DFT results

r2SCAN gives monoclinic La6ZnGa3 (P21/m) an energy above the convex hull of 59 meV/atom, a cohesive energy E_c of 3.81 eV per atom, a DOS(E_F) of 0.76 per eV per atom, a bare electronic specific heat coefficient γ of 18.0 mJ/(mol K²) and a mass per unit volume of 6.49 g/cm3.

r²SCAN+rVV10, quasi-harmonic to first order, at constant pressure, with the electrons' part, if any predicts that hexagonal Ti2Ge (P-62m) has a C_p(300 K) from r2SCAN of 69.6 J/(mol K).

r2SCAN gives tetragonal SrCoIrP2 (I-4m2) an energy above the convex hull of 71 meV/atom, a cohesive energy E_c of 4.95 eV per atom, a DOS(E_F) of 0.44 per eV per atom, a bare electronic specific heat coefficient γ of 5.20 mJ/(mol K²), a mass per unit volume of 7.58 g/cm3 and a ΔH_f (incl. SOC) of -0.864 eV per atom.

r2SCAN gives monoclinic SrCa3Pd (Pm) an energy above the convex hull of 49 meV/atom, a cohesive energy E_c of 2.72 eV per atom, a DOS(E_F) of 0.74 per eV per atom, a bare electronic specific heat coefficient γ of 8.70 mJ/(mol K²) and a mass per unit volume of 2.85 g/cm3.

r2SCAN predicts that Y6Pd2C (P21/c) has an energy above the convex hull of 7 meV/atom, a cohesive energy E_c of 5.05 eV per atom, a DOS(E_F) of 0.97 per eV per atom, a bare electronic specific heat coefficient γ of 20.70 mJ/(mol K²) and a mass per unit volume of 5.61 g/cm3.

r2SCAN gives hexagonal SrCuAg (P-6m2) an energy above the convex hull of 62 meV/atom, a cohesive energy E_c of 2.99 eV per atom, a DOS(E_F) of 0.36 per eV per atom, a bare electronic specific heat coefficient γ of 2.52 mJ/(mol K²) and a mass per unit volume of 5.88 g/cm3.

harmonic phonons in HSE06 (with PBEsol+U's Born charges) predicts that monoclinic Ni2V4O9 (Cc) has a lattice vibrational entropy at 298 K from HSE06 harmonic phonons of 240 J/(mol K), a harmonic vibrational specific heat C_v at T = 298 K calculated with HSE06 of 279 J/(mol K), a HSE06 ratio of the top to the bottom of the first phonon gap (1 if gapless) of 1.07, a maximum HSE06 phonon frequency at Γ (no NAC) of 831 cm-1, a wavenumber of the largest imaginary mode at the HSE06 level (written as negative, 0 if absent) of 0 cm-1 and a HSE06 frequency of the softest zone-centre optic mode (negative when imaginary) of 105 cm-1.

r2SCAN predicts that rhombohedral Mg7Pd (R-3m) has an energy above the convex hull of 58 meV/atom, a cohesive energy E_c of 2.17 eV per atom, a DOS(E_F) of 0.29 per eV per atom, a bare electronic specific heat coefficient γ of 5.52 mJ/(mol K²) and a mass per unit volume of 2.86 g/cm3.

PBEsol+DMFT gives orthorhombic MoP2 (Cmc21) (under 9 GPa) a γ of 1.362 mJ/(mol K²).

PBEsol+DMFT predicts that Co2Ag (I4/mmm) has a γ of 96.24 mJ/(mol K²).

PBEsol+DMFT predicts that orthorhombic V2Ni3PtSi6 (Fmm2) has a γ of 26.83 mJ/(mol K²).

PBEsol predicts that cotunnite-type PbBr2 (Pnma) has a softest optical mode frequency at q = 0 (negative if unstable) of 16.22 cm-1, a coefficient of linear expansion at 300 K averaged over the three principal axes of 27.04 ppm/K, a thermodynamic Grüneisen parameter γ_th at 300 K of 1.327, an isobaric heat capacity C_p at T = 300 K of 76.14 J/(mol K) and a S(298.15 K) of 156.51 J/(mol K). As measured, PbBr2 (Pnma) has a heat capacity of 80.1 J/(mol K) (298 K) and a standard entropy of 161.5 J/(mol K) (orthorhombic, 298 K).

r2SCAN gives tetragonal CuSnP2 (I-42d) an energy above the convex hull of 85 meV/atom, a cohesive energy E_c of 3.53 eV per atom, a DOS(E_F) of 0.55 per eV per atom, a bare electronic specific heat coefficient γ of 5.16 mJ/(mol K²), a mass per unit volume of 4.82 g/cm3 and a ΔH_f (incl. SOC) of -0.051 eV per atom.

PBEsol+DMFT predicts that BaSrNb2O6 (Imm2) (on the lattice of BaSrTi2O6) has a γ of 7.17 mJ/(mol K²).

r2SCAN predicts that monoclinic Fe2Pt5 (C2/c) has an energy above the convex hull of 64 meV/atom, a cohesive energy E_c of 5.63 eV per atom, a DOS(E_F) of 0.68 per eV per atom, a bare electronic specific heat coefficient γ of 11.27 mJ/(mol K²), a mass per unit volume of 17.59 g/cm3 and a ΔH_f (incl. SOC) of -0.221 eV per atom.

r2SCAN predicts that hexagonal MgNi2Si (P63/mmc) has an energy above the convex hull of 83 meV/atom, a cohesive energy E_c of 4.34 eV per atom, a DOS(E_F) of 0.54 per eV per atom, a bare electronic specific heat coefficient γ of 5.12 mJ/(mol K²) and a mass per unit volume of 5.35 g/cm3.